Computed values

With r2SCAN, we obtain for titanium-lanthanum-niobium metallic glass (55 at.% Ti, 27 at.% La and 18 at.% Nb) (remark: a learned potential made the glass; the alloy has partly unmixed; this method failed its lab check) a κ_total at 300 K of 5.23 W/m-K, an electronic thermal conductivity κe at T = 300 K of 4.83 W/m-K and a κ_lat at T = 300 K of 0.40 W/m-K.
With r2SCAN, we obtain for nickel-hafnium-silicon metallic glass (66 at.% Ni, 28 at.% Hf and 6 at.% Si) (remark: a learned potential made the glass; this method failed its lab check) a κ_total at 300 K of 5.03 W/m-K, an electronic thermal conductivity κe at T = 300 K of 4.50 W/m-K and a κ_lat at T = 300 K of 0.53 W/m-K.
With r2SCAN, we obtain for amorphous W62B38 (remark: a learned potential made the glass; this method failed its lab check) a κ_total at 300 K of 4.89 W/m-K, an electronic thermal conductivity κe at T = 300 K of 4.34 W/m-K and a κ_lat at T = 300 K of 0.55 W/m-K.